La2ZrO5 (Pnma) / MPB, on r2SCAN with the gap of HSE06 / minimum pitch between two waveguides at 532 nm: 995 nm
Ba2InAl7 (P-4m2) / r2SCAN meta-GGA / modulus of rigidity: 35.7 GPa / Young modulus: 87.3 GPa / negative ratio of transverse to axial strain: 0.22 / density ρ: 3.93 g/cm³ / B: 52.1 GPa / universal anisotropy factor AU: 0.06
TiVO4 (I4_1md) / r2SCAN+U / heat of formation: -2.86 eV/atom
CaPbTi2O6 (Amm2), neutral missing O atom / r2SCAN meta-GGA / change in net magnetic moment per vacancy: 0.00 μB